Simulation summary

Task: estimate the r²SCAN result for RbCdBr3 (Pm-3m, No. 221).
Answer: unit cell volume 167.2 Å³ and number of formula units Z 1